Calculated properties

[DFT-r2SCAN] Rh6IrPt [#123]: electrons per atom (filled shells, Rh 4d) = 8.1, band centre from the Fermi level (filled shells, Rh 4d) = -3.13 eV, electrons per atom (filled shells, Ir 5d) = 7.7, band centre from the Fermi level (filled shells, Ir 5d) = -3.73 eV, electrons per atom (filled shells, Pt 5d) = 8.8, band centre from the Fermi level (filled shells, Pt 5d) = -3.89 eV
[r2SCAN+rVV10] FrK2Ag3Bi2 [#166]: electrons per atom (filled shells, K 3p) = 6.0, band centre from the valence band top (filled shells, K 3p) = -14.58 eV, electrons per atom (filled shells, Ag 4d) = 9.9, band centre from the valence band top (filled shells, Ag 4d) = -3.94 eV, electrons per atom (filled shells, Bi 6s) = 1.8, band centre from the valence band top (filled shells, Bi 6s) = -10.10 eV
[DFT-r2SCAN] Nb5Te [#65]: electrons per atom (filled shells, Nb 4d) = 4.3, band centre from the Fermi level (filled shells, Nb 4d) = -1.94 eV, electrons per atom (filled shells, Te 5s) = 1.5, band centre from the Fermi level (filled shells, Te 5s) = -13.44 eV, electrons per atom (filled shells, Te 5p) = 4.0, band centre from the Fermi level (filled shells, Te 5p) = -5.50 eV
[r2SCAN+rVV10] BaSrSb3 [#52]: electrons per atom (filled shells, Ba 5p) = 6.0, band centre from the Fermi level (filled shells, Ba 5p) = -13.71 eV, electrons per atom (filled shells, Sb 5s) = 1.8, band centre from the Fermi level (filled shells, Sb 5s) = -9.08 eV, electrons per atom (filled shells, Sb 5p) = 4.0, band centre from the Fermi level (filled shells, Sb 5p) = -2.34 eV
[DFT-r2SCAN] BaNb2O6 [#51]: electrons per atom (filled shells, Ba 5p) = 5.9, band centre from the valence band top (filled shells, Ba 5p) = -11.04 eV, electrons per atom (filled shells, Nb 4d) = 2.5, band centre from the valence band top (filled shells, Nb 4d) = -3.86 eV, electrons per atom (filled shells, O 2p) = 4.9, band centre from the valence band top (filled shells, O 2p) = -2.37 eV
[r2SCAN+U] CaCuCmO3Cl [#129]: electrons per atom (filled shells, Cu 3d) = 9.2, band centre from the valence band top (filled shells, Cu 3d) = -4.36 eV, electrons per atom (filled shells, Cm 6d) = 1.2, band centre from the valence band top (filled shells, Cm 6d) = -3.48 eV, electrons per atom (filled shells, Cm 5f) = 7.1, band centre from the valence band top (filled shells, Cm 5f) = -1.05 eV
[DFT-r2SCAN] V2ZnGa [#123]: electrons per atom (filled shells, V 3d) = 4.0, band centre from the Fermi level (filled shells, V 3d) = -1.84 eV, electrons per atom (filled shells, Zn 3d) = 9.9, band centre from the Fermi level (filled shells, Zn 3d) = -7.72 eV, electrons per atom (filled shells, Ga 4s) = 1.3, band centre from the Fermi level (filled shells, Ga 4s) = -7.45 eV
[DFT-r2SCAN] Sr2SF2 [#164]: electrons per atom (filled shells, S 3p) = 5.4, band centre from the valence band top (filled shells, S 3p) = -0.72 eV, electrons per atom (filled shells, F 2p) = 5.8, band centre from the valence band top (filled shells, F 2p) = -4.24 eV
[r2SCAN+U] RbTlNpF6 [#163]: electrons per atom (filled shells, Rb 4p) = 6.0, band centre from the valence band top (filled shells, Rb 4p) = -9.30 eV, electrons per atom (filled shells, Tl 6s) = 1.9, band centre from the valence band top (filled shells, Tl 6s) = -2.91 eV, electrons per atom (filled shells, Tl 6p) = 0.3, band centre from the valence band top (filled shells, Tl 6p) = -4.10 eV
[DFT-r2SCAN] Cu3TiSe4 [#215]: electrons per atom (filled shells, Cu 3d) = 9.6, band centre from the Fermi level (filled shells, Cu 3d) = -2.18 eV, electrons per atom (filled shells, Ti 3d) = 2.9, band centre from the Fermi level (filled shells, Ti 3d) = -2.12 eV, electrons per atom (filled shells, Se 4p) = 4.6, band centre from the Fermi level (filled shells, Se 4p) = -2.86 eV
[DFT-r2SCAN] Ba2PdIn3 [#8]: electrons per atom (filled shells, Ba 5p) = 5.9, band centre from the Fermi level (filled shells, Ba 5p) = -14.00 eV, electrons per atom (filled shells, Pd 4d) = 9.5, band centre from the Fermi level (filled shells, Pd 4d) = -2.65 eV, electrons per atom (filled shells, In 5s) = 1.4, band centre from the Fermi level (filled shells, In 5s) = -5.21 eV
[r2SCAN+rVV10] CdCl2 [#166]: electrons per atom (filled shells, Cd 4d) = 10, band centre from the valence band top (filled shells, Cd 4d) = -6.41 eV, electrons per atom (filled shells, Cl 3p) = 5.6, band centre from the valence band top (filled shells, Cl 3p) = -1.41 eV
[r2SCAN+rVV10] Ba2AlSnSe5 [#36]: electrons per atom (filled shells, Se 4p) = 4.9, band centre from the Fermi level (filled shells, Se 4p) = -2.59 eV
[DFT-r2SCAN] Ti2CoIr2AuAl2 [#115]: electrons per atom (filled shells, Au 5d) = 9.5, band centre from the Fermi level (filled shells, Au 5d) = -6.01 eV, electrons per atom (filled shells, Al 3p) = 2.5, band centre from the Fermi level (filled shells, Al 3p) = -4.18 eV
[DFT-r2SCAN] PdSbAs [#198]: electrons per atom (filled shells, As 4s) = 1.7, band centre from the Fermi level (filled shells, As 4s) = -10.87 eV, electrons per atom (filled shells, As 4p) = 3.5, band centre from the Fermi level (filled shells, As 4p) = -3.14 eV
[DFT-r2SCAN] Zn3GaAl [#186]: electrons per atom (filled shells, Al 3p) = 2.6, band centre from the Fermi level (filled shells, Al 3p) = -4.58 eV
[r2SCAN+U] Mn2OF3 [#62]: electrons per atom (filled shells, Mn 3d) = 5.0, band centre from the valence band top (filled shells, Mn 3d) = -3.11 eV, electrons per atom (filled shells, O 2p) = 5.1, band centre from the valence band top (filled shells, O 2p) = -3.19 eV, electrons per atom (filled shells, F 2p) = 5.7, band centre from the valence band top (filled shells, F 2p) = -5.21 eV
[DFT-r2SCAN] Sc3Ru2Si3 [#63]: electrons per atom (filled shells, Sc 3d) = 1.8, band centre from the Fermi level (filled shells, Sc 3d) = -1.93 eV, electrons per atom (filled shells, Ru 4d) = 7.5, band centre from the Fermi level (filled shells, Ru 4d) = -2.62 eV, electrons per atom (filled shells, Si 3p) = 3.0, band centre from the Fermi level (filled shells, Si 3p) = -3.20 eV
[DFT-r2SCAN] Ca2GaGeN [#11]: electrons per atom (filled shells, Ga 4s) = 1.0, band centre from the valence band top (filled shells, Ga 4s) = -7.67 eV, electrons per atom (filled shells, Ga 4p) = 1.9, band centre from the valence band top (filled shells, Ga 4p) = -4.10 eV, electrons per atom (filled shells, Ge 4s) = 1.4, band centre from the valence band top (filled shells, Ge 4s) = -8.42 eV
[DFT-r2SCAN] CaAl2SiO4(OH)4 [I41/a]: electrons per atom (filled shells, Al 3p) = 0.7, band centre from the valence band top (filled shells, Al 3p) = -4.28 eV, electrons per atom (filled shells, H 1s) = 0.3, band centre from the valence band top (filled shells, H 1s) = -6.25 eV, electrons per atom (filled shells, Si 3p) = 0.9, band centre from the valence band top (filled shells, Si 3p) = -3.68 eV
[DFT-r2SCAN] Ca3La3Pt4 [#38]: electrons per atom (filled shells, La 5d) = 2.3, band centre from the Fermi level (filled shells, La 5d) = -2.55 eV, electrons per atom (filled shells, La 4f) = 0.2, band centre from the Fermi level (filled shells, La 4f) = -2.47 eV, electrons per atom (filled shells, Pt 5d) = 9.2, band centre from the Fermi level (filled shells, Pt 5d) = -3.28 eV
[DFT-r2SCAN] Sr2GaSn3 [Pmm2]: electrons per atom (filled shells, Sn 5p) = 3.1, band centre from the Fermi level (filled shells, Sn 5p) = -2.47 eV
[DFT-r2SCAN] Sc5Rh2 [C2/c]: electrons per atom (filled shells, Sc 3d) = 1.8, band centre from the Fermi level (filled shells, Sc 3d) = -1.76 eV, electrons per atom (filled shells, Rh 4d) = 8.5, band centre from the Fermi level (filled shells, Rh 4d) = -3.07 eV
[r2SCAN+rVV10] CsInP2S7 [#5]: electrons per atom (filled shells, Cs 5p) = 6.0, band centre from the valence band top (filled shells, Cs 5p) = -7.22 eV, electrons per atom (filled shells, In 5s) = 0.9, band centre from the valence band top (filled shells, In 5s) = -5.98 eV, electrons per atom (filled shells, In 5p) = 1.6, electrons per atom (filled shells, P 3p) = 2.8